Simulation summary

V2MnGa [No. 71] | r²SCAN | unscreened plasma energy of free electrons 3.30 eV | least unscreened plasma energy over polarisations 2.40 eV | lowest plasmon 18.11 eV | sunlight absorbed by an opaque piece 46 % | daylight through a 10 nm film 16 % | width of hyperbolic range 0.00 eV
Ca8BiAs5 [I-4] | r2SCAN+rVV10 | electrons per atom (filled shells, Bi 6s) 1.8 | band centre from the Fermi level (filled shells, Bi 6s) -10.17 eV | electrons per atom (filled shells, Bi 6p) 4.5 | band centre from the Fermi level (filled shells, Bi 6p) -1.41 eV | electrons per atom (filled shells, As 4s) 1.8 | band centre from the Fermi level (filled shells, As 4s) -9.47 eV
Na2CuV2O4F6·2H2O [No. 14] | HSE | electronic permittivity 2.70 | refractive index 1.64 | birefringence 0.178 | reflectance below the gap 0.059 | electronic polarisability 18.8 Å³ per formula unit
MoCu2Au2 [P-3m1] | SevenNet-l3i5 (machine-learned potential) | lowest optical phonon at the zone centre (negative if imaginary) 22.49 cm⁻¹
V2WZn [No. 123] | r²SCAN | log moment slope with log volume 4.52 | hydrostatic bulk modulus 164 GPa
Y3RuSn3Ge2 [No. 189] | DFT-LDA | density of states within about 0.2 eV of the Fermi level 0.552 states/eV per atom
Rb2ThF7 [No. 15] | r²SCAN | magnetisation 0.069 T
Ta5Se2 [No. 139] | r2SCAN+rVV10 | reflectance (450 nm) 39 % | reflectance (550 nm) 51 % | reflectance (633 nm) 52 % | reflectance (650 nm) 53 %
PtAl2 [Pnma] | r²SCAN | electrons per atom (filled shells, Pt 5d) 9.0 | band centre from the Fermi level (filled shells, Pt 5d) -4.89 eV | electrons per atom (filled shells, Al 3p) 2.1 | band centre from the Fermi level (filled shells, Al 3p) -4.80 eV
Sc4GeC2S [No. 187] | r²SCAN | interband ε2 (3 eV) 9.6 | interband ε2 (5 eV) 8.6
Zr2Nb2CN [No. 10] | GGA-PBEsol | lowest optical phonon at the zone centre (negative if imaginary) 148.2 cm⁻¹ | electron-phonon coupling constant λ 0.237 | electrons' mean free path at 300 K 8.709 nm
CuAuSe4 [No. 11] | r2SCAN + SOC (remark: The undoped crystal's own electrons and holes change the coefficient by 10 μV/K or more up to 10¹⁹ per cm³ at 300 K, up to 10²⁰ at 600 K and up to 10²⁰ at 900 K, and the second set's often at heavier doping and lower temperature too. Those values, of which some even have their sign reversed, hang on the gap, and on giving electrons and holes the same relaxation time. r2SCAN usually makes a gap too narrow. HSE06 gives these bands a gap of 0.52 eV) | undoped conductivity over relaxation time (300 K) 0.18 ×10¹⁸ per Ω m s | undoped conductivity over relaxation time (600 K) 1.4 ×10¹⁸ per Ω m s | undoped conductivity over relaxation time (900 K) 3.5 ×10¹⁸ per Ω m s
O [P42/mnm], at 3 GPa | HISS | calculated band gap 4.36 eV
Nb3VCu8 [No. 12] | BEEF-vdW | energy of formation 0.14 eV/atom
B-tantalum(V) oxide, Na interstitial (Na_{i}), in the growth that favours it most | r2SCAN with HSE06 band edges (remark: further charges may be stable) | formation energy with Fermi level at valence band top (charge +1) -2.55 eV | formation energy with Fermi level at valence band top (charge 0) 1.93 eV
Ca2AgZn2 [No. 15] | r²SCAN | field gradient Vzz (Zn) 2.94 ×10²¹ V/m² | field gradient's asymmetry (Zn) 0.39 | quadrupole coupling size (Zn) 8.67 MHz | highest NQR line (Zn) 2.53 MHz
TiMo4Cr [No. 12] | r²SCAN | bulk modulus 206 GPa
CaZn2Ti2O7 [No. 44] | r²SCAN | electronic permittivity 4.51 | ionic permittivity 12.2 | refractive index 2.12 | birefringence 0.186 | reflectance below the gap 0.129 | electronic polarisability 18.2 Å³ per formula unit
Sr2Mg7 [No. 166], (01-18) surface | r²SCAN | surface energy 0.70 J/m2
β-nickel diphosphate | r2SCAN+U | calculated band gap 4.05 eV
WAl6 [No. 63] | r²SCAN | absorption of a small sphere in water (400 to 700 nm) 7.1 μm²/μm³ | absorption of a small sphere in water (700 to 1350 nm) 3.7 μm²/μm³
tantalum(V) nitride (001)/potassium bromate (11-20) junction | r2SCAN+rVV10 | work of separation 1.15 J/m² | shortest distance across 1.80 Å | interface dipole -0.13 eV
SrGaAs [No. 62], at 300 K | r2SCAN+rVV10 (remark: metallic, and in good metals electrons carry most of the heat; the lattice part leaves out scattering by electrons, so may be too high) | lattice thermal conductivity within one 100 nm grain (a) 2.2 W/(m K) | lattice thermal conductivity within one 100 nm grain (b) 3.2 W/(m K) | lattice thermal conductivity within one 100 nm grain (c) 1.6 W/(m K)
Li4CdN2 [R-3m] | B1WC | calculated smallest direct gap 2.439 eV
alpha-SnSe [Pnma] | MS2 | hole mass (harmonic mean over directions) 0.304 m_e; vs expt.: hole mass = 0.15 m_e (orthorhombic, distorted NaCl)
MnZr(BO3)2 [No. 148] | HSE | electronic permittivity 3.48 | refractive index 1.87 | birefringence 0.103 | reflectance below the gap 0.091 | electronic polarisability 11.3 Å³ per formula unit
paraelectric tin hexathiohypodiphosphate | r²SCAN | energy above hull 7 meV/atom | cohesive energy 3.51 eV/atom | density 3.39 g/cm³ | formation energy with spin-orbit coupling -0.403 eV/atom; vs expt.: Sn2P2S6 (monoclinic, second modification): density = 3.57 g/cm³ (X-ray density)
Co7Ni2 [P-31m] | r²SCAN | mean Bader basin volume (Co) 10.6 Å³ | mean Bader basin volume (Ni) 10.9 Å³
palladium(111) on top of AlInAs2(100) [zincblende (110)], coincidence cell 4 | r2SCAN+rVV10 with HSE06 band edges (remark: this method failed a lab check: a barrier's change between two metals on one substrate) | electron barrier 0.588 eV | hole barrier 0.810 eV
Hf4O [No. 64], (011) surface | r²SCAN | work function 3.59 eV
Ni2PtCu [No. 119] | r²SCAN | reflectance (450 nm) 62 % | reflectance (550 nm) 67 % | reflectance (633 nm) 69 % | reflectance (650 nm) 69 %
C18H14O2Se2 [No. 2], at 2 GPa | HSE06+D3(BJ) | calculated band gap 0.96 eV